Formula; Space group; System; Method; Longest distance from Si to its first shell of neighbours [Å]; Mean transverse strain [%]
monoclinic zirconium cobalt silicide Zr2CoSi2; C2/m, no. 12; [100] axis strained uniaxially by -1%; r²SCAN; 2.861; 0.265